Compound  Symmetry  experiment  Functional  Result
orthorhombic Ga8Pd3La3  Immm  -  r2SCAN meta-GGA  shear modulus G 44.5 GPa; elastic modulus 115 GPa; Poisson's coefficient ν 0.29; ρ 7.83 g/cm3; bulk modulus 90.1 GPa; universal anisotropy 0.40
tetragonal UOBr4  I4/m  -  r2SCAN+rVV10  shear modulus G 11.8 GPa; elastic modulus 29.9 GPa; Poisson's coefficient ν 0.26; ρ 5.25 g/cm3; bulk modulus 13.1 GPa; universal anisotropy 11
orthorhombic Ga3ZnSc2  Fmmm  -  r2SCAN meta-GGA  shear modulus G 66.8 GPa; elastic modulus 161 GPa; Poisson's coefficient ν 0.21; ρ 5.81 g/cm3; bulk modulus 88.4 GPa; universal anisotropy 0.40
hexagonal BiAuSr  P63/mmc  -  r2SCAN+rVV10  shear modulus G 25.1 GPa; elastic modulus 64.6 GPa; Poisson's coefficient ν 0.29; ρ 9.33 g/cm3; bulk modulus 44.3 GPa; universal anisotropy 0.64
trigonal TaNi2Bi3O9  P3c1  -  r2SCAN+U  shear modulus G 41 GPa; elastic modulus 109 GPa
orthorhombic scandium vanadate (ScVO4)  Cmcm  -  r2SCAN meta-GGA  shear modulus G 50 GPa; elastic modulus 128 GPa
monoclinic La5SrSb6  C2/m  -  r2SCAN+rVV10  shear modulus G 25.0 GPa; elastic modulus 64.7 GPa; Poisson's coefficient ν 0.30; ρ 5.95 g/cm3; bulk modulus 52.6 GPa; universal anisotropy 2.4
triclinic BiCoO5As  P-1  -  r2SCAN+U  shear modulus G 31.7 GPa; elastic modulus 82.6 GPa; Poisson's coefficient ν 0.30; ρ 6.56 g/cm3; bulk modulus 66.4 GPa; universal anisotropy 2.8
monoclinic Fe12Tb2P7  Pm  -  r2SCAN meta-GGA  shear modulus G 79.7 GPa; elastic modulus 197 GPa; Poisson's coefficient ν 0.24; ρ 7.41 g/cm3; bulk modulus 124 GPa; universal anisotropy 0.19
monoclinic Al3InIr2Ca2  Cm  -  r2SCAN meta-GGA  shear modulus G 38.4 GPa; elastic modulus 95.9 GPa; Poisson's coefficient ν 0.25; ρ 6.66 g/cm3; bulk modulus 60.6 GPa; universal anisotropy 0.82
tetragonal ZnZr2La  P4mm  -  r2SCAN meta-GGA  shear modulus G 28.0 GPa; elastic modulus 73.0 GPa; Poisson's coefficient ν 0.30; ρ 6.60 g/cm3; bulk modulus 61.2 GPa; universal anisotropy 1.4
monoclinic Au6Pd2Cr  C2/m  -  r2SCAN meta-GGA  shear modulus G 35.7 GPa; elastic modulus 99.3 GPa; Poisson's coefficient ν 0.39; ρ 16 g/cm3; bulk modulus 154 GPa; universal anisotropy 0.75
tetragonal TiScSb  I4/mmm  -  r2SCAN meta-GGA  shear modulus G 49.6 GPa; elastic modulus 125 GPa; Poisson's coefficient ν 0.26; ρ 5.59 g/cm3; bulk modulus 83.6 GPa; universal anisotropy 0.75
tetragonal iron trialuminide (FeAl3)  P42/mnm  FeAl3 (C2/m): Young's modulus = 130 GPa, density = 3.896 g/cm³  r2SCAN meta-GGA  shear modulus G 82.2 GPa; elastic modulus 201 GPa; Poisson's coefficient ν 0.22; ρ 3.73 g/cm3; bulk modulus 119 GPa; universal anisotropy 0.90
triclinic molybdenum nitride trichloride (MoNCl3)  P-1  density = 2.93 g/cm³ (X-ray density)  r2SCAN+rVV10  shear modulus G 7.5 GPa; elastic modulus 19.2 GPa; Poisson's coefficient ν 0.28; ρ 2.93 g/cm3; bulk modulus 13.6 GPa; universal anisotropy 2.1
hexagonal PbZr16C8Te7  P-6m2  -  r2SCAN meta-GGA  shear modulus G 90 GPa; elastic modulus 223 GPa
cubic ZnIrCoTa  F-43m  -  r2SCAN meta-GGA  shear modulus G 83.8 GPa; elastic modulus 224 GPa; Poisson's coefficient ν 0.34; ρ 14.7 g/cm3; bulk modulus 231 GPa; universal anisotropy 1.4
tetragonal Ni3Co  P4/nmm  -  r2SCAN meta-GGA  shear modulus G 109 GPa; elastic modulus 281 GPa; Poisson's coefficient ν 0.29; ρ 9.22 g/cm3; bulk modulus 219 GPa; universal anisotropy 0.82
cubic Sn2Pd6Sr3  Im-3m  -  r2SCAN meta-GGA  shear modulus G 30.2 GPa; elastic modulus 78.4 GPa; Poisson's coefficient ν 0.30; ρ 7.61 g/cm3; bulk modulus 64.9 GPa; universal anisotropy 0.30
SrRu2As2  I4/mmm  -  r2SCAN meta-GGA  shear modulus G 43 GPa; elastic modulus 110 GPa
tetragonal Pt2RhMg  P4/mmm  -  r2SCAN meta-GGA  shear modulus G 91.1 GPa; elastic modulus 238 GPa; Poisson's coefficient ν 0.31; ρ 14.5 g/cm3; bulk modulus 204 GPa; universal anisotropy 0.60
LaPd2Al10  Fmmm  -  r2SCAN meta-GGA  shear modulus G 49.0 GPa; elastic modulus 126 GPa; Poisson's coefficient ν 0.29; ρ 4.63 g/cm3; bulk modulus 98.8 GPa; universal anisotropy 0.23
orthorhombic W3V2Nb3  Immm  -  r2SCAN meta-GGA  shear modulus G 81.1 GPa; elastic modulus 217 GPa; Poisson's coefficient ν 0.34; ρ 12.1 g/cm3; bulk modulus 225 GPa; universal anisotropy 0.24
tetragonal Zn5Co4  I4/mmm  -  r2SCAN meta-GGA  shear modulus G 57 GPa; elastic modulus 150 GPa
LaPdGa3Ge  I4mm  -  r2SCAN meta-GGA  shear modulus G 35.2 GPa; elastic modulus 92.1 GPa; Poisson's coefficient ν 0.31; ρ 7.23 g/cm3; bulk modulus 79.1 GPa; universal anisotropy 0.41
Sc2NiSn6  Cmmm  -  r2SCAN meta-GGA  shear modulus G 44.4 GPa; elastic modulus 111 GPa; Poisson's coefficient ν 0.25; ρ 7.09 g/cm3; bulk modulus 73.1 GPa; universal anisotropy 0.15
orthorhombic ScBa2GeS5  Cmc21  -  r2SCAN+rVV10  shear modulus G 25.5 GPa; elastic modulus 64.8 GPa; Poisson's coefficient ν 0.27; ρ 4.03 g/cm3; bulk modulus 45.1 GPa; universal anisotropy 0.78
rhombohedral ZnMg16Ba2  R3m  -  r2SCAN meta-GGA  shear modulus G 21.9 GPa; elastic modulus 53.8 GPa; Poisson's coefficient ν 0.23; ρ 2.44 g/cm3; bulk modulus 32.9 GPa; universal anisotropy 0.13
K2SnAs2S6  P-3  K2SnAs2S6 (phase not stated): density = 3.18 g/cm³ (calculated from X-ray cell)  r2SCAN+rVV10  shear modulus G 18.8 GPa; elastic modulus 47.7 GPa; Poisson's coefficient ν 0.27; ρ 3.23 g/cm3; bulk modulus 32.0 GPa; universal anisotropy 1.1
Sr2CoRhO5  Cmc21  -  r2SCAN+U  shear modulus G 46.6 GPa; elastic modulus 118 GPa; Poisson's coefficient ν 0.26; ρ 5.99 g/cm3; bulk modulus 74.0 GPa; universal anisotropy 1.6
tetragonal Cu9BaGe4  I4/mcm  -  r2SCAN meta-GGA  shear modulus G 60 GPa; elastic modulus 153 GPa
monoclinic Au2Ag2La  C2/m  -  r2SCAN meta-GGA  shear modulus G 16.9 GPa; elastic modulus 47.4 GPa; Poisson's coefficient ν 0.41; ρ 11.4 g/cm3; bulk modulus 82.6 GPa; universal anisotropy 4.3